{"formula": "Na", "sg": "Im-3m", "xc": "LDA", "conventional cell volume (2 atoms) [Å³]": 66.60, "volume per atom [Å³]": 33.30}